First-principles data

formula, symmetry, functional, "cell volume V (hexagonal axes, 24 atoms) [Å³]", volume per atom [Å³]
As1 Bi1 In4 P2, "R3m, No. 160", GFN1-xTB (tight binding), 725.0, 30.21